First-principles data

Crystal; Space group; Functional; Result
ordered Rb0.5K0.5NaSe0.5S0.5; Imm2, orthorhombic; GGA-PBEsol; unit-cell volume (24 atoms) 669.4 Å³
Bi2 Li1 Pd2 Y1; P6_3/mmc, hexagonal; r²SCAN; unit cell volume (Z = 2) 259.3 Å³
NaAc3S4; Pm-3m; r2SCAN+rVV10; volume of the unit cell (Z = 1) 219.4 Å³
N3 Nb1 Ta1 Ti1; Cm, monoclinic; PET-OMAD-S (machine-learned potential); "volume of the unit cell 123.2 Å³; number of formula units Z 2; volume per atom 10.27 Å³"